First-principles data

Li$_{3}$MoBr$_{6}$ (space group R3m) was studied in r2SCAN+D4, where its calculated band gap equals 2.4 eV.

Within r2SCAN+rVV10, La$_{3}$Mg (space group Pm$\bar{3}$m) is found to have a volume of 33 Å³/atom.

fluorite-type silicon dioxide was studied in MACE-MPA-0 (machine-learned potential), where its energy of formation equals -1.8 eV/atom. When SiO2 (α-quartz, P3121) is measured, the formation enthalpy is -911 kJ/mol, or -3.15 eV/atom (298 K).

La3SbSe3 (space group C2) was studied in a learned potential, harmonic, on a structure that the potential relaxed and DFT didn't, where its lowest optical phonon at Γ (negative if imaginary) by a learned potential equals 75 cm⁻¹, its highest phonon at Γ without the LO shift by a learned potential equals 171 cm⁻¹, its lowest phonon among the waves that double the cell (negative if imaginary) by a learned potential equals 49 cm⁻¹, its most imaginary phonon (negative, or 0 if there is none) by a learned potential equals 0 cm⁻¹, its top of the phonon spectrum by a learned potential equals 194 cm⁻¹ and its mean phonon frequency by a learned potential equals 121 cm⁻¹.